DFT results

GFN1-xTB (tight binding) run on SnSi4C5 [P3m1] finished: unit cell volume (10 atoms) = 116.6 Å³
PET-OMAD-S (machine-learned potential) run on BiMoN3 [Ama2] finished: unit cell volume (Z = 4) = 312.2 Å³, volume per atom = 15.61 Å³
LDA run on CsPbBr3 [Amm2] finished: unit cell volume = 743.8 Å³, number of atoms in the cell = 20, volume per atom = 37.19 Å³
HSE06 run on La8Sc7MoO24 [P-1] finished: unit cell volume = 530.0 Å³, number of atoms in the cell = 40, volume per atom = 13.25 Å³